First-principles data

Compound, Symmetry, Method, Optical reflectivity R at 450 nm [%], Optical reflectivity R at 550 nm [%], Optical reflectivity R at 633 nm [%], Optical reflectivity R at 650 nm [%]
monoclinic Sr2RhAg2, #12, r²SCAN, 48, 49, 50, 50
ScZrTa2C4, I4/mmm, r²SCAN, 40, 40, 39, 39
tetragonal PdCuAl2, #123, r²SCAN, 57, 55, 51, 50
CaZrPt2As2, P63/mmc, r²SCAN, 40, 33, 36, 35
tetragonal Nb3Ga2, #127, r²SCAN, 48, 50, 51, 51
tetragonal SrMg2Si2, #139, r²SCAN, 46, 51, 47, 47
orthorhombic SrCu3Ga, #74, r²SCAN, 57, 64, 71, 73
monoclinic Ag3Au2In2, #12, r²SCAN, 77, 79, 80, 80